Calculated properties

1. RuYSr2O6 [P21/c, No. 14]: r²SCAN and HSE06 highest polar longitudinal frequency 733 cm-1